Compound, Symmetry, Case, Method, Remark, Result, lab value
orthorhombic Mn3LiNaS4, Fmm2, -, r2SCAN, -, density 2.74 g/cc; atomisation energy per atom 3.89 eV atom⁻¹, -
hexagonal GaCu2, P-62m, -, r2SCAN, -, total magnetic moment per atom 0.00 μ_B/atom, -
alpha-LiAlO2, R-3m, "+1.6% biaxial strain in the (11-20) plane, other dimensions held", PBE, -, electron effective mass 0.50 mₑ, -
monoclinic BiLiCl4, C2/m, "freestanding sheet, 2 monolayers", PBE+D3(BJ), -, cleavage energy E_cl 0.18 J/m2, -
monoclinic Sn2Hf5S12, P2/m, -, PBE, -, cell volume per atom 34.3 A^3/atom, -
rhombohedral zinc silicon nitride, R3m, -, PBEsol, doubtful, average ε_∞ 6.101, -
cubic PtHfSi, F-43m, "(111) in-plane biaxial strain of +1.5%, no out-of-plane cell relaxation", rSCAN, -, strain energy per atom 10.26 meV per atom; direction-averaged in-plane stress σ_ip (positive for tension) 5.741 GPa, -
hexagonal AlCu, P63/mmc, -, PET-OMat-S (machine-learned potential), -, VRH shear modulus G 37.13 GPa; VRH Young's modulus 99.98 GPa; elastic stiffness coefficient c11 153.7 GPa; elastic stiffness coefficient c12 105.9 GPa; elastic stiffness coefficient c13 56.38 GPa; elastic stiffness coefficient c33 232.7 GPa, AlCu (body-centred orthorhombic): Young's modulus = 138 GPa
trigonal HgGeTeO6, P312, -, r2SCAN, -, E_f -1.17 eV atom⁻¹, -
tetragonal Ag2NaPO4, I-42m, -, r2SCAN, -, computed E_g^dir 1.65 eV, -
rhombohedral CeSrN2, R-3m, -, r2SCAN, -, E_f -1.29 eV atom⁻¹, -
CsKF2, P4/mmm, -, PBE, -, computed bandgap 5.02 eV, -
ScGaF6, Imma, no spin, r2SCAN, -, cell volume per atom 17.9 A^3/atom, -
spinel CdFe2O4, Fd-3m, -, PBE, -, "maximum atomic magnetic moment μ_max 3.62 μ_B; saturation magnetic polarisation J_s 0.00 T; lowest energy among non-FM spin configurations, referenced to FM -169 meV per magnetic atom", -
trigonal Mg2BaSb2, P-3m1, -, PBEsol+D3, doubtful: it includes the strain energy of another functional's geometry, E_f -0.78 eV atom⁻¹, -
LiZnP, F-43m, at 8 GPa, PBEsol, -, lowest zone-center optical phonon frequency (negative if imaginary) 276.1 1/cm; Tr(κ_L)/3 at 300 K 22.81 W m⁻¹ K⁻¹; directionally averaged lattice thermal conductivity at 300 K without isotope scattering 23.71 W m⁻¹ K⁻¹, -
orthorhombic Cu4AsTe3, Cmm2, -, PBEsol, -, cell volume per atom 20.5 A^3/atom, -
"BP, doped with 10^19.43 cm⁻³ Be, grown at 900 °C with anion share 0 and 10^−3 bar of hydrogen, annealed at 575 °C", -, -, VASP (PBEsol with hybrid band edges), -, log₁₀(p/cm⁻³) 19.29; acceptor level E_A 0.0792 eV; common logarithm of the compensating charge per cubic centimetre 18.4; supersaturation (μ − μ_sat) 0.460 eV, -
trigonal VTiCN, P3m1, -, PBEsol, -, "elastic stiffness coefficient c13 152.3 GPa; elastic stiffness coefficient c33 633.3 GPa; elastic stiffness coefficient c44 101.8 GPa; ħω_p (directional average) 3.331 eV; unscreened plasma energy in the basal plane 2.780 eV; bare c-axis plasma frequency ω_p,c 4.222 eV", -
monoclinic BiSb3Se3Te3, Cm, "freestanding sheet, 1 ML", PET-OMat-S+D3(BJ) (machine-learned potential), -, cleavage energy E_cl 0.38 J/m2, -
monoclinic Cs2NO3Cl, Cm, -, r2SCAN, -, E_f -1.39 eV atom⁻¹, -
tetragonal VTi2H6, I4/mmm, -, r2SCAN, -, "maximum atomic magnetic moment μ_max 1.12 μ_B; saturation magnetic polarisation J_s 0.31 T; magnitude of the spin polarisation P at the Fermi energy 20 %; lowest energy among non-FM spin configurations, referenced to FM 7 meV per magnetic atom", -
Nb4FeGe, P4/mcc, -, r2SCAN, -, total magnetic moment per atom 0.00 μ_B/atom, -
hexagonal close-packed rhenium, -, external pressure of 6 GPa, LDA (VWN), -, computed bandgap 0.00 eV, "Re (P63/mmc) at ambient pressure: band gap = 0 eV (a metal, no gap)"
La3Au3As4, P-3m1, -, r2SCAN+rVV10, -, total magnetic moment per atom 0.00 μ_B/atom, -
fourfold vacancy beside Ta and Al in HfO2 at Δμ(O) = −1.8 eV, -, -, HSE06, -, energy depth of the first captured electron 1.86 eV; vertical excitation energy of the first trapped electron to the conduction band edge 3.24 eV; effective correlation energy U 0.187 eV, -
rhombohedral AlCuLa2O6, R-3, -, HSE06, -, computed bandgap 2.46 eV, -
orthorhombic Al2V5B4, Immm, -, r2SCAN, -, bulk modulus B_0 192 GPa, -
delafossite CuScO2, R-3m, -, PBEsol, -, lowest zone-center optical phonon frequency (negative if imaginary) 134.7 1/cm; phonon thermal conductivity perpendicular to the c-axis at 300 K 14.46 W m⁻¹ K⁻¹, -
Hg2TeS, P-4m2, -, PET-OMAD-S+D3(BJ) (machine-learned potential), -, E_f -0.11 eV atom⁻¹, -
rhombohedral Bi2Sb2Se3, R-3m, temperature: 300, r2SCAN, -, Seebeck coefficient at zero doping and T = 300 K supported by both carrier scattering models -15 μV/K, -
cubic AgLi3, Pm-3m, -, PBE, doubtful: the cell and its end members may not have kept one structure, "mixing enthalpy (reference states: Li and Ag, both in space group Fm-3m) -140.3 meV per atom", -